Computed values

r2SCAN+rVV10 with HSE06 band edges gives perovskite YScO3 (110) on tetragonal SrCu2O2 (100) a barrier height for holes going from YScO3 to SrCu2O2 of -1.76 eV and a barrier height for electrons going from SrCu2O2 to YScO3 of 1.45 eV.
r2SCAN+rVV10 with HSE06 band edges predicts that Fm-3m Rb2S(111) on R-3m Bi2Se3(0001) has a barrier height for holes going from Rb2S to Bi2Se3 of 0.694 eV and a barrier height for electrons going from Bi2Se3 to Rb2S of 3.43 eV.
r2SCAN+rVV10 with HSE06 band edges gives monoclinic LaNbO4 (010) on cubic AlP (110) a barrier height for holes going from LaNbO4 to AlP of -3.17 eV and a barrier height for electrons going from AlP to LaNbO4 of -0.176 eV.
r2SCAN+rVV10 with HSE06 band edges predicts that orthorhombic K2PtS2 (011) on tetragonal BaTiO3 (100) has a barrier height for holes going from K2PtS2 to BaTiO3 of 2.44 eV and a barrier height for electrons going from BaTiO3 to K2PtS2 of 1.56 eV.
r2SCAN+rVV10 with HSE06 band edges gives P41212 TeO2(100) on R-3m RbDyS2(11-20) (remark: 4f levels left out) a barrier height for holes going from TeO2 to RbDyS2 of -0.86 eV and a barrier height for electrons going from RbDyS2 to TeO2 of 0.13 eV.
r2SCAN+rVV10 with HSE06 band edges predicts that orthorhombic YCuS2 (100) on tetragonal Ba3TiS5 (001) has a barrier height for holes going from YCuS2 to Ba3TiS5 of 0.0767 eV and a barrier height for electrons going from Ba3TiS5 to YCuS2 of 0.524 eV.
r2SCAN+rVV10 with HSE06 band edges gives rhombohedral MgTiO3 (10-14) on cubic Rb2TeCl6 (110) a barrier height for holes going from MgTiO3 to Rb2TeCl6 of -0.857 eV and a barrier height for electrons going from Rb2TeCl6 to MgTiO3 of 1.33 eV.
r2SCAN+rVV10 with HSE06 band edges predicts that P-4m2 InGaAs2(112) [zincblende (110)] on P-4m2 AlInP2(100) [zincblende (110)], fit 3 (remark: not checked against measurements) has a barrier height for holes going from InGaAs2 to AlInP2 of 0.80 eV and a barrier height for electrons going from AlInP2 to InGaAs2 of -0.83 eV.
r2SCAN+rVV10 with HSE06 band edges predicts that I-42d AgInSe2(101) on P63mc AlN(11-20) has a barrier height for holes going from AgInSe2 to AlN of 1.19 eV and a barrier height for electrons going from AlN to AgInSe2 of -3.57 eV.
r2SCAN+rVV10 with HSE06 band edges predicts that cubic CrN (100) on zircon-type HfSiO4 (110) has a barrier height for holes going from CrN to HfSiO4 of 3.20 eV and a barrier height for electrons going from HfSiO4 to CrN of -2.47 eV.
r2SCAN+rVV10 with HSE06 band edges gives Cmcm InPO4(010) on P-3m1 CaMg2N2(10-11) a barrier height for holes going from InPO4 to CaMg2N2 of -2.59 eV and a barrier height for electrons going from CaMg2N2 to InPO4 of -1.37 eV.
r2SCAN+rVV10 with HSE06 band edges gives TiO2 (110) (P42/mnm) on tetragonal BPO4 (100) a barrier height for holes going from TiO2 to BPO4 of 2.51 eV and a barrier height for electrons going from BPO4 to TiO2 of -3.76 eV.
r2SCAN+rVV10 with HSE06 band edges gives orthorhombic GeAsSe (001) on rhombohedral Ga2O3 (01-12) a barrier height for holes going from GeAsSe to Ga2O3 of 1.15 eV and a barrier height for electrons going from Ga2O3 to GeAsSe of -1.21 eV.
r2SCAN+rVV10 with HSE06 band edges predicts that hexagonal ZnO (10-10) on orthorhombic ZnSiN2 (100) has a barrier height for holes going from ZnO to ZnSiN2 of -0.721 eV and a barrier height for electrons going from ZnSiN2 to ZnO of -3.08 eV.
r2SCAN+rVV10 with HSE06 band edges gives tetragonal AlInP2 (112) [zincblende (110)] on cubic SiGe (110), lattice match 2 (remark: not checked against measurements) a barrier height for holes going from AlInP2 to SiGe of -1.00 eV.
r2SCAN+rVV10 with HSE06 band edges gives tetragonal InGaSb2 (001) [zincblende (100)] on orthorhombic GaO2H (100) a barrier height for holes going from InGaSb2 to GaO2H of 4.33 eV and a barrier height for electrons going from GaO2H to InGaSb2 of -1.08 eV.
r2SCAN+rVV10 with HSE06 band edges gives cubic ScNiSb (100) on orthorhombic MoO3 (100) a barrier height for holes going from ScNiSb to MoO3 of 3.05 eV.
r2SCAN+rVV10 with HSE06 band edges predicts that Pnma SrV2O6(100) on R-3m GeSb2Te4(0001) has a barrier height for holes going from SrV2O6 to GeSb2Te4 of -3.87 eV.
r2SCAN+rVV10 with HSE06 band edges predicts that cubic ZnSe (110) on monoclinic HfS3 (001) has a barrier height for holes going from ZnSe to HfS3 of 0.48 eV and a barrier height for electrons going from HfS3 to ZnSe of 0.89 eV.
r2SCAN+rVV10 with HSE06 band edges predicts that antiperovskite Sr3BiN (110) on trigonal SiO2 (10-10) has a barrier height for holes going from Sr3BiN to SiO2 of 5.79 eV and a barrier height for electrons going from SiO2 to Sr3BiN of -1.35 eV.
r2SCAN+rVV10 with HSE06 band edges predicts that half-Heusler LiZnP (110) on rhombohedral RbYS2 (10-14) has a barrier height for holes going from LiZnP to RbYS2 of 1.50 eV and a barrier height for electrons going from RbYS2 to LiZnP of 0.129 eV.
r2SCAN+rVV10 with HSE06 band edges gives rhombohedral AlF3 (01-12) on trigonal CdAs2O6 (10-10) a barrier height for holes going from AlF3 to CdAs2O6 of -1.26 eV and a barrier height for electrons going from CdAs2O6 to AlF3 of 5.26 eV.
r2SCAN+rVV10 with HSE06 band edges gives orthorhombic SrCaSi (100) on tetragonal BaO2 (110) a barrier height for holes going from SrCaSi to BaO2 of 2.89 eV and a barrier height for electrons going from BaO2 to SrCaSi of -0.12 eV.
r2SCAN+rVV10 with HSE06 band edges predicts that chalcopyrite MgGeP2 (001) on cubic GaAs (100) has a barrier height for holes going from MgGeP2 to GaAs of -0.692 eV and a barrier height for electrons going from GaAs to MgGeP2 of 0.0877 eV.
r2SCAN+rVV10 with HSE06 band edges predicts that Pnma MoO3(100) on Cmc21 Bi2SiO5(100) has a barrier height for holes going from MoO3 to Bi2SiO5 of -1.75 eV and a barrier height for electrons going from Bi2SiO5 to MoO3 of -2.28 eV.
r2SCAN+rVV10 with HSE06 band edges gives trigonal CaZn2P2 (0001) on InSe (0001) (P-6m2) a barrier height for holes going from CaZn2P2 to InSe of 1.29 eV and a barrier height for electrons going from InSe to CaZn2P2 of 1.68 eV.
r2SCAN+rVV10 with HSE06 band edges predicts that cubic BP (111)B on trigonal SnSe2 (0001) has a barrier height for holes going from BP to SnSe2 of 0.267 eV and a barrier height for electrons going from SnSe2 to BP of 0.948 eV.
r2SCAN+rVV10 with HSE06 band edges predicts that orthorhombic ScAlN2 (010) [wurtzite (10-10)] on tetragonal Ca4Sb2O (001) has a barrier height for holes going from ScAlN2 to Ca4Sb2O of -2.00 eV and a barrier height for electrons going from Ca4Sb2O to ScAlN2 of 0.84 eV.
r2SCAN+rVV10 with HSE06 band edges gives cubic CaSe (100) on tetragonal Si3Ge (210) [diamond structure (310)] a barrier height for holes going from CaSe to Si3Ge of -1.09 eV and a barrier height for electrons going from Si3Ge to CaSe of 0.93 eV.
r2SCAN+rVV10 with HSE06 band edges predicts that cubic KMgF3 (100) on tetragonal AlInP2 (001) [zincblende (100)] has a barrier height for holes going from KMgF3 to AlInP2 of -4.14 eV and a barrier height for electrons going from AlInP2 to KMgF3 of 3.47 eV.
r2SCAN+rVV10 with HSE06 band edges predicts that R-3m NaYS2(0001) on Pnma YCuS2(001) has a barrier height for holes going from NaYS2 to YCuS2 of 0.778 eV and a barrier height for electrons going from YCuS2 to NaYS2 of 1.31 eV.
r2SCAN+rVV10 with HSE06 band edges gives orthorhombic BaSiO3 (001) on hexagonal MoSe2 (0001) a barrier height for holes going from BaSiO3 to MoSe2 of -1.39 eV and a barrier height for electrons going from MoSe2 to BaSiO3 of 3.67 eV.